Within r2SCAN, the 193Ir Mössbauer resonance in Ir3Zn (C2/m) is found to have a ⟨δ⟩ relative to Ir metal of -0.04 mm/s. amorphous Ge32Te40Se28 was studied in r2SCAN+rVV10 (remark: a learned potential made the glass; its conductivities tend to be high), where its Cahill-Pohl minimum thermal conductivity at 300 K equals 0.25 W/mK, its Cahill-Pohl lower limit to the thermal conductivity at high T equals 0.25 W/mK, its longitudinal wave velocity equals 2.22 km s⁻¹ and its transverse speed of sound equals 1.21 km s⁻¹. orthorhombic holmium orthoferrite (T = 600 K) was studied in r2SCAN+U, where its 50% thermal conductivity accumulation frequency equals 62 1/cm and its 90% thermal conductivity accumulation frequency equals 278 1/cm. Within r2SCAN, Co3Ga2Ti (P-3m1) is found to have a density of states at the Fermi energy of 0.25 per eV per atom. Within r2SCAN, Ni2Sc3Si4 (Pnma) is found to have an elastic stiffness constant C11 of 232 GPa, an elastic stiffness constant C12 of 80.6 GPa, an elastic stiffness constant C13 of 80.6 GPa, an elastic stiffness constant C22 of 240 GPa, an elastic stiffness constant C23 of 90.5 GPa and an elastic stiffness constant C33 of 190 GPa. Within r2SCAN, Ca2Ni3IrSi4 (P-4m2) is found to have an average Bader charge of Ca of 1.37 e, an average Bader charge of Ni of -0.67 e, an average Bader charge of Ir of -1.89 e and an average Bader charge of Si of 0.29 e. A chemically disordered alloy of CuIn0.125Al0.875Se2 (I-42d) was studied in r2SCAN, where its average nearest-neighbor distance d(Al–Se) equals 2.41 Å and its average nearest-neighbor distance d(In–Se) equals 2.59 Å. As measured, unstrained PbS2Sn (Pnma) has an optical gap of 1.05 eV. Within rev-vdW-DF2, PbS2Sn (Amm2) (in the PbSnSe2 lattice) is found to have a calculated energy gap of 0.94 eV. Within r2SCAN+rVV10, FeNbTe5 (P2_1/m) is found to have a density of states at the Fermi energy including spin-orbit interaction of 0.40 per eV per atom. Within r2SCAN, RbAu(IO3)4 (C2) (at 300 K) is found to have an intragranular κ_lat along the a axis (grain size 100 nm) of 0.99 W/mK, a phonon thermal conductivity in the b direction inside one 100 nm grain of 0.48 W/mK and a c-axis κ_ph within one 100 nm crystallite of 1.0 W/mK. Within r2SCAN, MoNb15 (Cmmm) is found to have a spectral width of the hyperbolic regime of 0.00 eV and an average interband ε₂ between 800 and 2500 nm of 17. Within HSE06 with spin–orbit coupling, electrons in BaZn2P2 (I4/mmm) is found to have a Seebeck coefficient at 300 K and a carrier concentration of 1e+18 cm⁻³ of -368 μV K⁻¹, a Seebeck coefficient at 300 K and a carrier concentration of 1e+19 cm⁻³ of -180 μV K⁻¹ and a Seebeck coefficient at 300 K and a carrier concentration of 1e+20 cm⁻³ of -53 μV K⁻¹. Within r2SCAN+rVV10, PbCeAuTe3 (P21/m) is found to have a maximum spin moment within an atomic sphere of 1.05 μB. Co3GaZr8 (P422) was studied in r2SCAN, where its E_form equals -0.23 eV/atom. Zn3BeO4 (I-42m) was studied in r2SCAN (remark: without LO-TO splitting), where its highest Γ-point phonon frequency equals 673 1/cm. 3R-niobium disulphide (R3m) was studied in r2SCAN+rVV10, where its electron effective mass for density of states calculations equals 6.8 m_e, its conduction band effective density of states N_c at 300 K equals 4.5e+20 cm⁻³, its E(next same-spin CB) − E(lowest CB) equals 0.09 eV, its m_h* equals 3.6 m_e, its hole density-of-states effective mass equals 6.8 m_e and its N_V (300 K) equals 4.4e+20 cm⁻³.